DFT results

crystal  symmetry  theory  mean Bader charge on yttrium atoms [e]  mean Bader charge on scandium atoms [e]  mean Bader charge on palladium atoms [e]
YSc₂Pd₂  P4/mbm, No. 127  DFT (r2SCAN)  1.06  1.49  -2.02